| Crystal | Space group | Functional | Result |
|---|---|---|---|
| Co5GaB2 | Immm, orthorhombic | r2SCAN meta-GGA | energy above the convex hull 76 meV per atom; cohesive energy 4.97 eV per atom; density of states at the Fermi energy 0.44 per eV per atom; bare Sommerfeld coefficient 8.40 mJ/(mol K²); ρ_calc 8.13 g/cc |
| Cu6Sn5 with gold occupying 2 out of 12 copper sites and aluminum occupying 2 out of 10 tin sites | - | r2SCAN meta-GGA | relative formation volume -3.39 %; formation enthalpy -0.0892 eV/atom; E(compound) − E(competing phases) 0.050 eV/atom |